Simulation summary

HfTe3 (001)/Mo3Si (110)
functional: r2SCAN+rVV10
work of separation: 2.75 J/m²
shortest distance across: 2.66 Å
contact potential: 1.17 eV

PrH2 (111)/Mo2C (101)
functional: r2SCAN+rVV10
work of separation: 2.64 J/m²
shortest distance across: 1.86 Å
contact potential: -1.62 eV

Nb3Se4 (10-10)/GaAs (110)
functional: r2SCAN+rVV10
remark: this method failed a lab check: work of separation
work of separation: 0.99 J/m²

I4/mmm TiAl3(001) on R32 Ni3Se2(10-11)
functional: r2SCAN+rVV10
work of separation: 2.46 J/m²
shortest distance across: 2.34 Å
contact potential: -0.193 eV

Yb (111)/Ca (111), coincidence cell 2
functional: r2SCAN+rVV10
work of separation: 1.18 J/m²
shortest distance across: 3.86 Å
contact potential: -0.366 eV

HfN (100)/Au (100)
functional: r2SCAN+rVV10
work of separation: 2.51 J/m²
shortest distance across: 2.74 Å
contact potential: -2.99 eV

RuO2 (110)/ZrSe2 (0001)
functional: r2SCAN+rVV10
remark: this method failed a lab check: work of separation
work of separation: 0.36 J/m²

Ta2C (0001)/BP (111)A, coincidence cell 3
functional: r2SCAN+rVV10
remark: this method failed a lab check: work of separation
work of separation: 4.79 J/m²

Nb3Ge (110)/Nb3Sn (110), coincidence cell 3
functional: r2SCAN+rVV10
work of separation: 5.27 J/m²
shortest distance across: 2.74 Å
contact potential: -0.101 eV

Nb (110)/MgI2 (0001)
functional: r2SCAN+rVV10
remark: this method failed a lab check: work of separation
work of separation: 0.360 J/m²

MgSiAs2 (100)/MnPS3 (001)
functional: r2SCAN+rVV10
work of separation: 0.31 J/m²
shortest distance across: 2.85 Å
interface dipole: 0.44 eV

Pt (111)/PrB6 (111)
functional: r2SCAN+rVV10
work of separation: 3.56 J/m²
shortest distance across: 2.15 Å
contact potential: 1.77 eV

Pnma GeS(100) on P4/nmm BiOF(001)
functional: r2SCAN+rVV10
work of separation: 0.366 J/m²
shortest distance across: 2.68 Å
interface dipole: 0.112 eV

Rh (110)/Ti2O3 (01-12)
functional: r2SCAN+rVV10
work of separation: 2.93 J/m²
shortest distance across: 2.05 Å
contact potential: 1.58 eV

I4/m Zr5Te4(110) on Fm-3m LuS(100)
functional: r2SCAN+rVV10
work of separation: 1.28 J/m²
shortest distance across: 2.69 Å
contact potential: 1.15 eV

La2Zr2O7 (110)/Ge (110)
functional: r2SCAN+rVV10
work of separation: 0.989 J/m²
shortest distance across: 1.92 Å
interface dipole: -1.83 eV

Mo (110)/Ni2Si (100)
functional: r2SCAN+rVV10
work of separation: 4.56 J/m²
shortest distance across: 2.35 Å
contact potential: 0.111 eV

Pm-3m ScF3(100) on C2/m Al2O3(100)
functional: r2SCAN+rVV10
work of separation: 0.485 J/m²
shortest distance across: 1.87 Å
interface dipole: -0.822 eV

Sr3SiO5 (100)/Tl2PtCl6 (100)
functional: r2SCAN+rVV10
work of separation: 0.87 J/m²
shortest distance across: 2.27 Å
interface dipole: -2.90 eV

Pt (100)/ScVO4 (101)
functional: r2SCAN+rVV10
remark: this method failed a lab check: work of separation
work of separation: 1.14 J/m²

F-43m ZnTe(110) on I-42d CuAlTe2(110)
functional: r2SCAN+rVV10
work of separation: 0.939 J/m²
shortest distance across: 2.54 Å
interface dipole: -0.143 eV

Pnma CaZrO3(001) on Fm-3m RbCl(110)
functional: r2SCAN+rVV10
work of separation: 0.48 J/m²
shortest distance across: 2.81 Å
interface dipole: 1.20 eV

cubic GeTe (100)/CaSO4 (010), coincidence cell 2
functional: r2SCAN+rVV10
work of separation: 0.219 J/m²
shortest distance across: 2.90 Å
interface dipole: 0.0696 eV

BaS3 (101)/CuInSe2 (101)
functional: r2SCAN+rVV10
work of separation: 0.461 J/m²
shortest distance across: 2.21 Å
interface dipole: -0.982 eV